First-principles data

formula	space group	theory	result
indium(II) sulfide	I4/mcm	GGA-PBEsol	cell volume 386.5 Å³; number of formula units Z 8
Sn₄CGe₃	Amm2	GGA-PBE	unit cell volume 425.7 Å³; number of atoms in the cell 16
Ba2Sr2Zn3F14	P3	r²SCAN	unit cell volume (21 atoms) 302.1 Å³
CaZn₂SO₆	R3̄	GGA-PBEsol	cell volume (hexagonal axes) 329.7 Å³; number of atoms in the cell 30
SrAuBi	P-6m2	PET-MAD-S 1.6 (machine-learned potential)	cell volume V 91.00 Å³; number of formula units Z 1; volume per atom 30.33 Å³
GeSb2Se4	R3m	rVV10	unit-cell volume (hexagonal axes) 574.0 Å³; number of formula units Z 3
Si₆C₃Sn₂Ge	Cm	MACE-MPA-0 (machine-learned potential)	cell volume (24 atoms) 415.4 Å³
ZrPtBe	P6̄2m	r²SCAN	unit cell volume 134.2 Å³; number of atoms in the cell 9
GaAlAsBi	I2₁2₁2₁	r²SCAN	unit cell volume (Z = 4) 432.3 Å³; volume per atom 27.02 Å³
La₃Cu₂GaO₉	P3̄c1	r2SCAN+U	conventional cell volume 350.1 Å³; number of atoms in the cell 30
Cr3Si-type Nb₃Sb	-	SevenNet-l3i5 (machine-learned potential)	volume of the unit cell 149.9 Å³; number of atoms in the cell 8; volume per atom 18.74 Å³
K₂RbAuBr₂	Imm2	BEEF-vdW	cell volume (Z = 2) 502.2 Å³